DFT results

Ag2CdSnTe2Se2 in Fmm2
functional: HSE06 with spin–orbit coupling
conduction-band effective mass along the lightest axis: 0.087 m_e
conduction-band effective mass along the heaviest axis: 0.096 m_e
density-of-states mass of conduction electrons: 0.075 m_e
conduction-band effective DOS at 300 K: 5.2e+17 cm⁻³
valence-band hole effective mass: 0.31 m_e
minimum hole effective mass over all directions: 0.13 m_e

LiO$_2$ in P2$_1$/c
functional: HSE06
conduction-band effective mass along the lightest axis: 1.8 m_e
conduction-band effective mass along the heaviest axis: 4.2 m_e
density-of-states mass of conduction electrons: 2.6 m_e
conduction-band effective DOS at 300 K: 1e+20 cm⁻³
valence-band hole effective mass: 4.3 m_e
minimum hole effective mass over all directions: 3.1 m_e

Cu$_2$TiTe$_3$ in C2/m
functional: HSE06 with spin–orbit coupling
conduction-band effective mass along the lightest axis: 0.43 m_e
conduction-band effective mass along the heaviest axis: 4.9 m_e
density-of-states mass of conduction electrons: 1.8 m_e
conduction-band effective DOS at 300 K: 6.2e+19 cm⁻³
valence-band hole effective mass: 0.52 m_e
minimum hole effective mass over all directions: 0.26 m_e

Ba$_3$NiIr$_2$O$_9$ in P6$_3$/mmc
functional: HSE06
conduction-band effective mass along the lightest axis: 2.9 m_e
conduction-band effective mass along the heaviest axis: 13 m_e
density-of-states mass of conduction electrons: 5.8 m_e
conduction-band effective DOS at 300 K: 3.5e+20 cm⁻³
valence-band hole effective mass: 8.6 m_e
minimum hole effective mass over all directions: 7.5 m_e